SnHgNa2SeS3 in P1, No. 1; SevenNet-0 (machine-learned potential); bulk modulus: 26 GPa
ZnCuTiHf in F-43m, No. 216; DFT-r2SCAN; interband ε2 (3 eV): 15; interband ε2 (5 eV): 8.8
Co3PdSc4 in R-3m, No. 166; MACE-MPA-0 (machine-learned potential); elastic constant C44: 57.49 GPa; Poisson's ratio (Hill average): 0.313; longitudinal speed of sound in a polycrystal: 5.547 km/s; transverse speed of sound in a polycrystal: 2.895 km/s; elastic Debye temperature: 383.4 K
Cu3O in P-31m, No. 162; HISS; lowest optical phonon at the zone centre (negative if imaginary): 108.2 cm⁻¹
Sr2Ca2Sb2O in I4/mmm; r2SCAN+rVV10 and r2SCAN; electron Frohlich coupling: 0.888; electron polaron binding: 25 meV; electron polaron mass: 0.26 m_e; hole Frohlich coupling: 1.19; hole polaron binding: 33 meV; hole polaron mass: 0.51 m_e
CuNpCsS3 in Cmcm, No. 63; PBEsol+SOC; density of states within about 0.4 eV of the Fermi level: 0.855 states/eV per atom; largest spin moment on one atom: 2.781 μB; largest orbital moment on one atom, in size: 2.962 μB
InAuO2 in R-3m, No. 166; DFT-PBEsol; density of states within about 0.4 eV of the Fermi level: 0.155 states/eV per atom
β-NaFeO2-type InLiS2; DFT-r2SCAN; hole mass (along c): 1.4 m_e; hole mass (along a): 1.5 m_e; hole mass (along b): 2.0 m_e
SrK2P4O12 in I-4, No. 82, O(i); DFT-HSE06; transition level above valence band (+1/0): 1.72 eV; transition level below conduction band (+1/0): 5.92 eV; transition level above valence band (0/-1): 2.98 eV; transition level below conduction band (0/-1): 4.67 eV; transition level above valence band (-1/-2): 3.05 eV; transition level below conduction band (-1/-2): 4.59 eV
AuCaAs in P-6m2, No. 187; DFT (LDA); bulk modulus: 74 GPa
Ca2Ge3O8 in C2/m, No. 12; DFT-r2SCAN; energy above hull: 18 meV/atom; cohesive energy: 5.33 eV/atom; density: 4.68 g/cm³
Bi2O3 in P21/c, No. 14, v(O), at (0.22, 0.56, 0.57), Wyckoff 4e, for the growth condition that minimizes the defect's E_f; r2SCAN with HSE06 band edges; formation energy with Fermi level at valence band top (charge +2): -2.79 eV; formation energy with Fermi level at valence band top (charge +1): -0.47 eV; formation energy with Fermi level at valence band top (charge 0): 1.43 eV; formation energy with Fermi level at valence band top (charge -1): 4.29 eV; formation energy with Fermi level at valence band top (charge -2): 6.51 eV
Sn3In3Au3Pd in P3m1, No. 156; DFT-r2SCAN; states at the Fermi level: 0.34 per eV per atom
Si0.65625Ge0.28125Sn0.0625/Si0.5Ge0.5 on Ge(110); HSE06 + SOC; electron barrier from the first layer into the second: 0.068 eV; hole barrier from the first layer into the second: -0.056 eV; computed first layer's gap: 0.882 eV; computed second layer's gap: 0.893 eV
BaCaTi2O6 in Amm2; DFT-r2SCAN; density: 4.82 g/cm³; energy above competing phases: 31 meV/atom; cohesive energy: 6.45 eV/atom
Mo4ThRb4O16 in C2/c, No. 15, H(i); DFT-HSE06; transition level above valence band (+1/0): 4.14 eV; transition level below conduction band (+1/0): 1.01 eV
AlAu4Ag2 in Cmmm, No. 65; DFT-r2SCAN; nearest neighbours (Au–Al): 2.69 Å; nearest neighbours (Ag–Ag): 2.80 Å; nearest neighbours (Ag–Au): 2.90 Å
FeLi3F6 in Pna21, No. 33, T/K = 300; r2SCAN+U; median free path (heat carriers): 8.9 nm; median speed (heat carriers): 2.8 km/s; median lifetime (heat carriers): 2.9 ps
ScMoB2 in Pmc21; DFT-r2SCAN; unscreened plasma energy of free electrons: 4.41 eV; least unscreened plasma energy over polarisations: 2.26 eV; lowest plasmon: 20.71 eV; sunlight absorbed by an opaque piece: 48 %; daylight through a 10 nm film: 24 %; width of hyperbolic range: 0.80 eV
HfFe6Ge6 in P6/mmm; DFT-r2SCAN; sizes of spin moments (with spin-orbit coupling, Fe): 2.52 μB
CuMg3La in P21/m, No. 11; DFT-r2SCAN; colour CIELAB (L*): 86; colour CIELAB (a*): -1; colour CIELAB (b*): 4; colour CIELAB (C*): 4
C34H28S2 in P-1, No. 2; r2SCAN+rVV10; field gradient Vzz (S): 16.8 ×10²¹ V/m²; field gradient's asymmetry (S): 0.65; quadrupole coupling size (S): 28.3 MHz; highest NQR line (S): 15.1 MHz
beta-B2O3 in Cmc21, Ge on B's site, in the growth that favours it most; r2SCAN with HSE06 band edges (remark: further charges may be stable); formation energy with Fermi level at valence band top (charge 0): 4.48 eV; formation energy with Fermi level at valence band top (charge -1): 9.09 eV
Mn2Na3SbO6 in C2/m, No. 12; DFT-HSE06; electronic permittivity: 3.29; refractive index: 1.81; birefringence: 0.182; reflectance below the gap: 0.084; electronic polarisability: 14.5 Å³ per formula unit
VZrTbO6 in P-1, No. 2; DFT-r2SCAN; formation energy: -3.40 eV per atom
Mn5NbP6O24 in P1, No. 1; r2SCAN+U; magnetic moment: 0.17 μB per atom
SnRu2P in Pmmn, No. 59; DFT-r2SCAN (remark: metallic, and in good metals electrons carry most of the heat); bulk over shear modulus: 2.41; longitudinal sound speed: 5.58 km/s; transverse sound speed: 2.88 km/s; mean sound speed: 3.23 km/s; Debye temperature: 381 K; minimum lattice thermal conductivity: 0.99 W/(m K)
C2/m NbSb2(10-1) on P21/m Pt6Si5(001); r2SCAN+rVV10; work of separation: 1.84 J/m²; shortest distance across: 2.63 Å; contact potential: -0.323 eV
davidlloydite (Zn3(AsO4)2·4H2O); DFT-r2SCAN; vibrational free energy (50 K): 149 meV/atom; vibrational free energy (100 K): 148 meV/atom; vibrational free energy (200 K): 140 meV/atom; vibrational free energy (298 K): 127 meV/atom; vibrational free energy (600 K): 58 meV/atom; vibrational free energy (1000 K): -80 meV/atom
Mg2LaCa3 in Pmc21, No. 26; DFT-r2SCAN; computed band gap: 0.00 eV
GaRu5Nb2B2 in P4/mbm, No. 127; DFT-r2SCAN; elastic constant (C11): 462 GPa; elastic constant (C12): 194 GPa; elastic constant (C13): 181 GPa; elastic constant (C33): 466 GPa; elastic constant (C44): 147 GPa; elastic constant (C66): 161 GPa
BaInGe2S6 in C2/c; r2SCAN+rVV10; bulk modulus: 48 GPa